First-principles data

Task: estimate the r2SCAN result for rhombohedral Mg2Pt3In2 [R-3m, No. 166].
Answer: per-atom electron population of the occupied Pt(5d) states 9.2, mean energy of the filled platinum 5d states measured from the Fermi level -3.32 eV, per-atom electron population of the occupied In(5s) states 1.2, mean energy of the filled indium 5s states measured from the Fermi level -6.37 eV, per-atom electron population of the occupied In(5p) states 2.4 and mean energy of the filled indium 5p states measured from the Fermi level -3.78 eV

Task: estimate the r2SCAN result for La3Fe2Si7 [Cmmm].
Answer: per-atom electron population of the occupied La(5d) states 2.5, mean energy of the filled lanthanum 5d states measured from the Fermi level -2.96 eV, per-atom electron population of the occupied La(4f) states 0.2, mean energy of the filled lanthanum 4f states measured from the Fermi level -1.77 eV, per-atom electron population of the occupied Fe(3d) states 7.0 and mean energy of the filled iron 3d states measured from the Fermi level -2.13 eV

Task: estimate the r2SCAN result for rhombohedral PuZn3As3 [R-3, No. 148].
Answer: per-atom electron population of the occupied Pu(6d) states 2.3, per-atom electron population of the occupied Pu(5f) states 5.4, plutonium 5f band centre (filled states only, valence band top at zero) -1.28 eV, per-atom electron population of the occupied Zn(3d) states 10, zinc 3d band centre (filled states only, valence band top at zero) -7.76 eV and per-atom electron population of the occupied As(4s) states 1.6

Task: estimate the r2SCAN+rVV10 result for monoclinic La4GaTeS2 [P2/m, No. 10].
Answer: per-atom electron population of the occupied S(3p) states 4.5 and mean energy of the filled sulfur 3p states measured from the Fermi level -4.41 eV

Q: What does r2SCAN give for cubic K6O(SO4)2 [Fm-3m, No. 225]?
A: The per-atom electron population of the occupied K(3p) states is 6.0, the potassium 3p band centre (filled states only, valence band top at zero) is -13.38 eV, the per-atom electron population of the occupied S(3p) states is 1.2, the sulfur 3p band centre (filled states only, valence band top at zero) is -8.02 eV, the per-atom electron population of the occupied O(2p) states is 5.0 and the oxygen 2p band centre (filled states only, valence band top at zero) is -4.28 eV.

Task: estimate the r2SCAN result for hexagonal V4AlSiC2 [P-6m2, No. 187].
Answer: per-atom electron population of the occupied V(3d) states 3.9, mean energy of the filled vanadium 3d states measured from the Fermi level -2.74 eV, per-atom electron population of the occupied Al(3p) states 2.3, mean energy of the filled aluminum 3p states measured from the Fermi level -3.39 eV, per-atom electron population of the occupied Si(3p) states 2.8 and mean energy of the filled silicon 3p states measured from the Fermi level -4.16 eV

Task: estimate the r2SCAN result for orthorhombic Pb2CuPaS5 [Cmc21, No. 36].
Answer: per-atom electron population of the occupied Pb(6s) states 1.9, lead 6s band centre (filled states only, valence band top at zero) -7.40 eV, per-atom electron population of the occupied Pb(6p) states 1.4, per-atom electron population of the occupied Cu(3d) states 9.7, copper 3d band centre (filled states only, valence band top at zero) -1.91 eV and per-atom electron population of the occupied Pa(6d) states 2.8

Q: What does r2SCAN give for Nb3Co5 [Cmmm]?
A: The per-atom electron population of the occupied Nb(4d) states is 4.4, the mean energy of the filled niobium 4d states measured from the Fermi level is -2.87 eV, the per-atom electron population of the occupied Co(3d) states is 7.7 and the mean energy of the filled cobalt 3d states measured from the Fermi level is -2.58 eV.